optB86b-vdW run on Co₂Pd₅Pt (I4/mmm) (remark: another spin order may be lower) finished: net moment per formula unit = 6.19 μB
DFT-r2SCAN run on Dy₂BC (C2/m) (remark: 4f moments left out) finished: net moment per formula unit = 0.00 μB
r2SCAN+D3(BJ) run on HfVS₄ (C2/m) finished: net moment per formula unit = 1.01 μB
HSE06+D3 run on BiAsSe₃ (Pnma) finished: net moment per formula unit = 0.00 μB
DFT-r2SCAN run on Al₃BC (Pnma) finished: net moment per formula unit = 0.00 μB
revTPSS run on La₇Mg₅Hf₃TaO₂₄ (P1) finished: net moment per formula unit = 0.00 μB
PBE0 run on Sr₃Sm₂Zr₄F₂₈ (Cm) (remark: 4f moments left out) finished: net moment per formula unit = 0.00 μB
DFT-r2SCAN run on Sc₅MgZr₂ (P-1) finished: net moment per formula unit = 0.00 μB
vdW-DF3-opt2 run on PdSeS (P2₁2₁2₁) finished: net moment per formula unit = 0.00 μB
DFT-HSE06 run on CoPt₃CuNi₃ (C2) (remark: another spin order may be lower) finished: net moment per formula unit = 5.92 μB
DFT-r2SCAN run on VIrSi (F-43m) finished: net moment per formula unit = 0.00 μB
DFT-r2SCAN run on NaRuO3 (R-3c) finished: net moment per formula unit = 0.00 μB
DFT-r2SCAN run on Nb4CuGe3 (I4/mcm) finished: net moment per formula unit = 0.00 μB
DFT-r2SCAN run on lead squarate (C2/m) finished: net moment per formula unit = 0.00 μB
LDA+U run on Eu₂Zn₂GeSn (P-6m2) (remark: another spin order may be lower) finished: net moment per formula unit = 14.05 μB
DFT-r2SCAN run on MnPtBe (P-62m) finished: net moment per formula unit = 1.3 μB